DFT results

| crystal | space group | system | method | remark | result |
|---|---|---|---|---|---|
| C₈H₆BrNO₃ | P-1 | - | r2SCAN+rVV10 | - | ΔE_f -0.14 eV atom⁻¹ |
| CaTiO₂ | P-6m2 | - | r2SCAN+U | - | bulk elastic modulus 118 GPa |
| CaAs₂O₆ | P-31m | oxygen-site fluorine, in the growth that favours it most | r2SCAN with HSE06 band edges | further charges may be stable | defect formation energy at mid-gap 0.58 eV |
| ThCr2Si2-type SrPd₂Sb₂ | I4/mmm | - | DFT (r2SCAN) | - | DOS at the Fermi level 0.36 per eV per atom |
| Ca₂Cu₃O₄Br₂ | I4/mmm | - | r2SCAN+U | - | volume magnetization μ_0M 0.063 T |
| TeO₂F₂ | Pmm2 | on the lattice of WO2F2 | SCAN+rVV10 | - | computed band gap 0.00 eV |
| LiTi₃S₆ | P-3m1 | - | r2SCAN+rVV10 | - | plasma energy ħω_p 2.37 eV; rms electron group velocity at E_F 3.30 ×10⁵ m/s; ρ_0 × λ 29.7 ×10⁻¹⁶ Ω m²; minimum plasma frequency 0.55 eV; highest plasma frequency ω_p in any direction 2.88 eV; resistivity–mean free path product along the best axis 20.2 ×10⁻¹⁶ Ω m² |
| GaGeAsS | P3m1 | at 600 K | r2SCAN+rVV10 | - | grain-interior phonon thermal conductivity parallel to a at 100 nm grain size 8.5 W/(m·K); κ_L along b in a single 100 nm grain 8.5 W/(m·K); lattice contribution to the thermal conductivity along c within one grain of size 100 nm 0.62 W/(m·K) |
| RbPbMn₂Cl₈ | P-3 | - | r2SCAN+U+rVV10 | - | average QTAIM charge of Rb 0.90 e; average QTAIM charge of Pb 1.45 e; average QTAIM charge of Mn 1.43 e; average QTAIM charge of Cl -0.65 e |
| ordered BaMg₀.₅Zn₀.₅Sb₂ | I-4m2 | - | r2SCAN+rVV10 | - | plasma energy ħω_p 3.20 eV; rms electron group velocity at E_F 10.4 ×10⁵ m/s; ρ_0 × λ 59.7 ×10⁻¹⁶ Ω m²; minimum plasma frequency 0.38 eV; highest plasma frequency ω_p in any direction 3.91 eV; resistivity–mean free path product along the best axis 40.4 ×10⁻¹⁶ Ω m² |
| Ba₄MnRuO₈ | Cmmm | - | r2SCAN+U | - | elastic constant C44 40.5 GPa; elastic constant C55 7.7 GPa; elastic constant C66 40.4 GPa |
| Be₃SiB₂ | P4₂/nmc | - | hybrid DFT (HSE06) | - | computed E_g^dir 0.35 eV |
| WSSe on MoTe2 | - | - | HSE06 with r2SCAN's spin-orbit shift | - | computed band gap of the bottom layer 1.367 eV; computed band gap of the top layer 1.904 eV |
| LiPH₂Se₂ | C2/m | - | DFT (r2SCAN) | - | theoretical density 2.84 g/cm³; ΔE vs. competing phases 1 meV/atom; E_coh 2.89 eV atom⁻¹ |
| ordered Ta₀.₅Nb₀.₅Co₂Al₃ | I4/mmm | - | PET-OMAD-S (machine-learned potential) | without LO-TO splitting | highest phonon wavenumber at q = 0 (without LO–TO splitting) 389 cm⁻¹ |
| Fe4Ni5Pt4 | I4/m | - | DFT (r2SCAN) | - | volume magnetization μ_0M 1.27 T; spin polarisation P(E_F) -41 % |
| PtNO2F6 | Cmmm | at 3 GPa | r2SCAN+D3(BJ) | doubtful: two programs disagree under rVV10 | a-axis lattice constant 6.305 Å; relative change in volume ΔV/V_0 -9.023 % |
| BaPt3Ge2 | P6/mmm | (11-21) surface | DFT (r2SCAN) | perhaps lowered by a distortion | surface energy 0.51 J m⁻² |
| Sc₂ZrRu₃ | P4/mmm | - | DFT (r2SCAN) | - | Sc 3d contribution to N(E_F) in states per eV per Sc atom 0.33; Zr 4d contribution to N(E_F) in states per eV per Zr atom 0.35; Ru 4d contribution to N(E_F) in states per eV per Ru atom 0.36 |
| gallium(II) oxide | Imm2 | +1% uniaxial strain along [010] | revPBE0 | - | computed band gap 3.55 eV |
| P21212 Pd7Se4(100) on P-421m BaSe3(001) | - | - | r2SCAN+rVV10 with HSE06 band edges | this method failed a lab check: a barrier's change between two metals on one substrate | n-type Schottky barrier height 0.90 eV; p-type Schottky barrier height 0.96 eV |
| Ca₂NbMoO₆ | P2₁/c | - | r2SCAN+U | - | Ca-projected mean phonon frequency 205 cm⁻¹; Nb-projected mean phonon frequency 256 cm⁻¹; Mo-projected mean phonon frequency 235 cm⁻¹; O-projected mean phonon frequency 415 cm⁻¹ |
| C₁₄H₁₆N₂S | P-1 | - | r2SCAN+rVV10 | - | average Bader volume of C 9.8 Å³; average Bader volume of H 6.1 Å³; average Bader volume of N 16.3 Å³; average Bader volume of S 28.1 Å³ |
| γ-CuBr | F-43m | - | PBEsol, with HSE06's band energies | - | hole momentum relaxation time 18 fs; μ_p along the axis of maximum hole mobility, from full matrix elements 28 cm²/Vs; thermopower magnitude at a hole density of 10¹⁸ cm⁻³ from the same model 550 μV/K; density of states effective mass m*_d of holes from HSE06 bands 1.70 m0; electron weighted mobility μ_w (mobility × DOS mass^(3/2)) 25 cm²/Vs; p-type weighted mobility μ_p(m_d*/m_0)^(3/2) 61 cm²/Vs |